- In2GeI8 (space group C2/m, no. 12): r2SCAN+rVV10 mass of iodine liberated in step 1 relative to initial sample mass 19.3 %